* RbOsH2Cl8 (P-1): r2SCAN+rVV10 n(Cl 3p) per atom summed over filled states 5.3, DOS-weighted average of E − E_VBM over occupied Cl 3p states -2.04 eV
* monoclinic Sn3F8 (tritin octafluoride) (P21/c, #14): r2SCAN+rVV10 Sn a-axis RMS displacement at 298 K 0.115 Å, RMS atomic displacement (Sn, b axis, 298 K) 0.113 Å, r.m.s. amplitude of thermal vibration of Sn along the c-axis at T = 298 K 0.106 Å, F a-axis RMS displacement at 298 K 0.145 Å, RMS atomic displacement (F, b axis, 298 K) 0.136 Å, r.m.s. amplitude of thermal vibration of F along the c-axis at T = 298 K 0.132 Å